At the DFT-PBEsol level, InCuY [P-62m, hexagonal] shows a conventional cell volume (Z = 3) of 182.3 Å³ and a volume per atom of 20.25 Å³.

At the DFT-PBEsol level, AlCuNi [Imma, orthorhombic] shows a conventional cell volume (12 atoms) of 147.0 Å³ and a volume per atom of 12.25 Å³.